First-principles data

compound; symmetry; functional; result
BiSiTe3; R-3, No. 148; rev-vdW-DF2; unit cell volume (hexagonal axes, Z = 6) 1000 Å³
intermetallic Ta3Ti2W; Cmmm, No. 65; DFT-r2SCAN; "cell volume (12 atoms) 207.8 Å³; volume per atom 17.32 Å³"
Sb2O5; C2/c; SCAN; "cell volume V 323.1 Å³; number of formula units Z 4; volume per atom 11.54 Å³"
MnTiSrBaSe6; P3m1, No. 156; DFT-PBEsol; "unit cell volume 237.6 Å³; number of formula units Z 1; volume per atom 23.76 Å³"